First-principles data

At the r2SCAN with HSE06 band edges level, the point defect Al_Mg in calcium titanate-type magnesium aluminate (at the allowed chemical potentials that minimize its formation energy) shows a formation energy with Fermi level at valence band top (charge +1) of -3.19 eV and a formation energy with Fermi level at valence band top (charge -1) of 9.51 eV.
At the r²SCAN level, Sc5YP6 (space group C2/m, monoclinic) shows a permittivity at 633 nm (ε1) of 8.1 and a permittivity at 633 nm (ε2) of 13.